Calculated properties

Compound & Space group & Method & Result \\
\hline
Cs2Hg2MgTe4 & C2/m & r2SCAN+rVV10 & convex hull distance ΔE_hull 39 meV/atom; energy of cohesion 2.44 eV per atom; crystallographic density Dx 6.17 g cm⁻³; formation energy per atom including spin-orbit coupling -0.793 eV per atom \\
AgCaS3Sc & P21/m & r2SCAN meta-GGA & convex hull distance ΔE_hull 80 meV/atom; energy of cohesion 4.67 eV per atom; crystallographic density Dx 3.90 g cm⁻³ \\